| crystal | space group | functional | result |
|---|---|---|---|
| monoclinic K$_{3}$ScH$_{2}$F$_{4}$ | C2/m, #12 | r2SCAN meta-GGA | volume of the unit cell 353.4 Å³; number of formula units Z 2 |
| hcp Re | - | PET-OMAD-S (machine-learned potential) | volume of the unit cell 29.12 Å³; number of atoms in the cell 2 |